Calculated properties

| Crystal | Symmetry | Theory | Static refractive index n(0) | Electronic contribution to the dielectric constant | Index of refraction n for 589 nm light | Optical birefringence (λ → ∞) | Birefringence at 589 nm | E$_{onset}$ (direct absorption, α = 1/μm) [eV] |
|---|---|---|---|---|---|---|---|---|
| TlCrCl$_{3}$ | Pnma, No. 62 | r2SCAN+U+rVV10 shifted to the HSE06 gap | 1.97 | 3.90 | 2.03 | 0.023 | 0.032 | 2.87 |